{"formula": "tetragonal CaZnSi2As4", "sg": "I-4", "xc": "DFT-HSE06", "unit-cell volume [Å³]": 386.4, "number of atoms in the cell": 16}
{"formula": "trigonal PtTeSe", "sg": "P3m1", "xc": "rev-vdW-DF2", "volume of the conventional unit cell (Z = 1) [Å³]": 67.92}
{"formula": "Ga2PSb", "sg": "P3m1", "xc": "PET-OMAD-S (machine-learned potential)", "unit cell volume [Å³]": 96.27, "number of formula units Z": 1}
{"formula": "orthorhombic Ba3Pt2In3", "sg": "Cmcm", "xc": "DFT-r2SCAN", "unit cell volume (32 atoms) [Å³]": 987.2}
{"formula": "orthorhombic HfWAs2", "sg": "Pmc21", "xc": "DFT-PBEsol", "conventional cell volume (Z = 2) [Å³]": 140.9, "volume per atom [Å³]": 17.61}
{"formula": "cubic TaCoNiZn", "sg": "F-43m", "xc": "DFT-r2SCAN", "volume of the unit cell [Å³]": 207.0, "number of formula units Z": 4}
{"formula": "orthorhombic Sr11InSb9", "sg": "Iba2", "xc": "r2SCAN+rVV10", "conventional cell volume (Z = 4) [Å³]": 2866}
{"formula": "orthorhombic Y2Co2In", "sg": "Cmmm", "xc": "DFT-r2SCAN", "unit cell volume (Z = 2) [Å³]": 210.5}
{"formula": "B3 beryllium telluride", "xc": "r2SCAN+D3(BJ)", "conventional cell volume (8 atoms) [Å³]": 177.6}
{"formula": "tetragonal ZnYPd2", "sg": "P4/mmm", "xc": "TM", "conventional cell volume (4 atoms) [Å³]": 69.30}
{"formula": "hexagonal LaNi3Cu2", "sg": "P6/mmm", "xc": "MACE-MPA-0 (machine-learned potential)", "unit cell volume [Å³]": 89.62, "number of atoms in the cell": 6}
{"formula": "monoclinic Th2Tc3Fe", "sg": "C2/m", "xc": "DFT-r2SCAN", "volume of the conventional unit cell (Z = 4) [Å³]": 456.0}
{"formula": "Sc3O2S2", "sg": "R-3m", "xc": "DFT-r2SCAN", "volume of the conventional unit cell (hexagonal axes) [Å³]": 311.4, "number of formula units Z": 3}
{"formula": "BaVNiP2", "sg": "I-4m2", "xc": "DFT-r2SCAN", "unit cell volume [Å³]": 194.8, "number of formula units Z": 2}
{"formula": "orthorhombic SnSiO4", "sg": "C2221", "xc": "DFT-PBEsol", "unit cell volume [Å³]": 389.9, "number of atoms in the cell": 24, "volume per atom [Å³]": 16.25}
{"formula": "BaInNb2N5", "sg": "P63/mmc", "xc": "DFT-r2SCAN", "unit cell volume (18 atoms) [Å³]": 283.9}